{"compound": "Si37.5Ca3.3O21.3N37.9 glass", "method": "r2SCAN+rVV10", "remark": "a learned potential made the glass", "density [g/cm^3]": 2.840, "Young's modulus [GPa]": 166.646, "cation coordination number (mean)": 4.229, "avg. bond length [Å]": 1.813, "formation energy [eV/atom]": -1.694}
{"compound": "monoclinic Cs2UO2(NO3)4", "space_group": "P21/c", "method": "r2SCAN+rVV10", "density [g/cm^3]": 4.12, "decomposition energy ΔEd (compound minus competing phases) [meV per atom]": -7, "E_coh [eV/atom]": 4.46}
{"compound": "orthorhombic CaZn10Al2", "space_group": "Fmmm", "method": "DFT-r2SCAN", "density [g/cm^3]": 6.07, "decomposition energy ΔEd (compound minus competing phases) [meV per atom]": 50, "E_coh [eV/atom]": 1.98, "Fermi-level density of states [per eV per atom]": 0.22}
{"compound": "monoclinic Cd5NiO6", "space_group": "C2/m", "method": "DFT-r2SCAN", "density [g/cm^3]": 8.024, "mean nearest-neighbor separation [Å]": 2.222, "a [Å]": 5.673, "lattice constant b [Å]": 9.813, "c-axis lattice parameter [Å]": 5.658, "interaxial angle β in the conventional cell [degrees]": 109.6}
{"compound": "Al31.4B3.9Si3.9O60.8 glass", "method": "r2SCAN+rVV10", "remark": "a learned potential made the glass", "density [g/cm^3]": 2.927, "Young's modulus [GPa]": 134.684, "cation coordination number (mean)": 4.383, "avg. bond length [Å]": 1.764, "formation energy [eV/atom]": -3.105}
{"compound": "pyroxene-type BiGaO3", "method": "r2SCAN+rVV10", "density [g/cm^3]": 7.93, "decomposition energy ΔEd (compound minus competing phases) [meV per atom]": 16, "E_coh [eV/atom]": 4.57}
{"compound": "CoWN2", "space_group": "P63/mmc", "method": "DFT-r2SCAN", "density [g/cm^3]": 11.65, "decomposition energy ΔEd (compound minus competing phases) [meV per atom]": 0, "E_coh [eV/atom]": 5.92, "Fermi-level density of states [per eV per atom]": 0.02}
{"compound": "hexagonal Co2Ge", "space_group": "P63/mmc", "method": "DFT-r2SCAN", "density [g/cm^3]": 9.17, "decomposition energy ΔEd (compound minus competing phases) [meV per atom]": 143, "E_coh [eV/atom]": 4.35, "Fermi-level density of states [per eV per atom]": 0.61, "observed": "density 8.91 g/cm³ (hexagonal, theoretical)"}
{"compound": "hcp strontium", "method": "DFT-r2SCAN", "density [g/cm^3]": 2.55, "Fermi-level density of states [per eV per atom]": 1.043, "observed": "density 2.55 g/cm³ (hcp, 521 K, X-ray)"}
{"compound": "tetragonal Ni6SnS2", "space_group": "I4mm", "method": "DFT-r2SCAN", "density [g/cm^3]": 7.56, "observed": "Ni6SnS2 (butianite, tetragonal, I4/mmm): density 7.353 g/cm³ (X-ray density)"}
{"compound": "hexagonal LuIrAl", "space_group": "P-62m", "method": "DFT-PBEsol", "density [g/cm^3]": 12.13, "mean nearest-neighbor separation [Å]": 2.691, "a [Å]": 6.911, "c-axis lattice parameter [Å]": 3.915, "mean Lu-site bond distance (CN = 15) [Å]": 3.168}
{"compound": "Si20.3Al13.4Zr2.5O60N3.8 glass", "method": "r2SCAN+rVV10", "remark": "a learned potential made the glass", "density [g/cm^3]": 2.87}
{"compound": "tetragonal ordered Fe3Ge0.5Si0.5", "space_group": "P4/mmm", "method": "DFT-r2SCAN", "density [g/cm^3]": 7.78, "decomposition energy ΔEd (compound minus competing phases) [meV per atom]": 36, "E_coh [eV/atom]": 4.68, "Fermi-level density of states [per eV per atom]": 0.63}
{"compound": "rhombohedral Ti3Pd2C2", "space_group": "R-3m", "method": "DFT-r2SCAN", "density [g/cm^3]": 7.13, "decomposition energy ΔEd (compound minus competing phases) [meV per atom]": 54, "E_coh [eV/atom]": 6.15, "Fermi-level density of states [per eV per atom]": 0.40}
{"compound": "WNi3Cu2", "space_group": "Amm2", "method": "DFT-r2SCAN", "density [g/cm^3]": 11.61, "decomposition energy ΔEd (compound minus competing phases) [meV per atom]": 125, "E_coh [eV/atom]": 4.87, "Fermi-level density of states [per eV per atom]": 0.68}
{"compound": "Si26.7Ca15.7O34.6N23 glass", "method": "r2SCAN+rVV10", "remark": "a learned potential made the glass", "density [g/cm^3]": 2.84}